Calculated properties

Formula, Symmetry, Functional, L* (CIELAB colour), a* coordinate in CIELAB color space, CIELAB b*, C* value in CIELAB color space
tetragonal Ag6InSb, P4/mmm, DFT (r2SCAN), 84, 5, -1, 5
NiPSe, P213, DFT (r2SCAN), 74, 0.00, -5, 5
tetragonal Ba2Bi3Pt4Sn, P-4m2, r2SCAN+rVV10, 76, 3, 11, 11
orthorhombic AuNSc3, Imma, DFT (r2SCAN), 69, -2, 2, 3
tetragonal C2CoSc, P4/nmm, DFT (r2SCAN), 75, 2, 6, 6
CaGa5, Immm, DFT (r2SCAN), 89, -1, 2, 2
tetragonal B2GeRh5Sc2, P4/mbm, DFT (r2SCAN), 75, -4, 4, 5
tetragonal Ba2In3Pd4Sn, P-4m2, DFT (r2SCAN), 86, -5, 23, 24
Sr2Pt7GaP3, I-4m2, DFT (r2SCAN), 77, 2, 5, 6
cubic CdCs2F6Na, Fm-3m, DFT (r2SCAN), 58, -20, 70, 73
monoclinic GeLa8Zn2, C2/m, DFT (r2SCAN), 85, -1, 2, 2
cubic NNbTi3, Pm-3m, DFT (r2SCAN), 79, 0.00, 0.00, 0.00